Computed values

Q: What does HSE06 + SOC give for p-type carriers in CsCuZrSe₃ (Cmcm)?
A: The max. power factor/τ (T = 300 K) is 5.6 ×10¹⁰ W/(m K² s), the max. power factor/τ (T = 600 K) is 12 ×10¹⁰ W/(m K² s) and the max. power factor/τ (T = 900 K) is 20 ×10¹⁰ W/(m K² s).

Q: What does HSE06 + SOC give for electrons in AgCuIn2Se4 (I-4)?
A: The max. power factor/τ (T = 300 K) is 1.1 ×10¹⁰ W/(m K² s), the max. power factor/τ (T = 600 K) is 3.1 ×10¹⁰ W/(m K² s) and the max. power factor/τ (T = 900 K) is 5.6 ×10¹⁰ W/(m K² s).

Q: What does HSE06 + SOC give for conduction-band electrons in AuP (Imma)?
A: The max. power factor/τ (T = 300 K) is 5.5 ×10¹⁰ W/(m K² s), the max. power factor/τ (T = 600 K) is 24 ×10¹⁰ W/(m K² s) and the max. power factor/τ (T = 900 K) is 54 ×10¹⁰ W/(m K² s).

Task: estimate the HSE06 + SOC result for holes in AuAlTe2 (Pccm).
Answer: max. power factor/τ (T = 300 K) 6.5 ×10¹⁰ W/(m K² s), max. power factor/τ (T = 600 K) 18 ×10¹⁰ W/(m K² s) and max. power factor/τ (T = 900 K) 31 ×10¹⁰ W/(m K² s)

Task: estimate the r²SCAN + SOC result for conduction-band electrons in CaNbO₄ (P1̄).
Answer: max. power factor/τ (T = 300 K) 11 ×10¹⁰ W/(m K² s), max. power factor/τ (T = 600 K) 15 ×10¹⁰ W/(m K² s) and max. power factor/τ (T = 900 K) 16 ×10¹⁰ W/(m K² s)

Q: What does HSE06 + SOC give for p-type carriers in SrCaGeS₄ (P2₁/m)?
A: The max. power factor/τ (T = 300 K) is 9.0 ×10¹⁰ W/(m K² s), the max. power factor/τ (T = 600 K) is 19 ×10¹⁰ W/(m K² s) and the max. power factor/τ (T = 900 K) is 25 ×10¹⁰ W/(m K² s).

Task: estimate the r²SCAN + SOC result for conduction-band electrons in BeZnSn₂As₄ (I4̄) (remark: The undoped crystal's own electrons and holes change the coefficient by 10 μV/K or more up to 10¹⁸ per cm³ at 900 K, and the second set's often at heavier doping and lower temperature too. Those values hang on the gap, and on giving electrons and holes the same relaxation time. r2SCAN usually makes a gap too narrow. HSE06 gives these bands a gap of 1.09 eV).
Answer: maximum S²σ/τ at room temperature for abs(S) ≥ 100 μV/K 5.1 ×10¹⁰ W/(m K² s) and maximum S²σ/τ at 600 K for abs(S) ≥ 100 μV/K 36 ×10¹⁰ W/(m K² s)

Q: What does HSE06 + SOC give for electrons in Lu2Si2O7 (P43212)?
A: The max. power factor/τ (T = 300 K) is 2.8 ×10¹⁰ W/(m K² s), the max. power factor/τ (T = 600 K) is 7.2 ×10¹⁰ W/(m K² s) and the max. power factor/τ (T = 900 K) is 12 ×10¹⁰ W/(m K² s).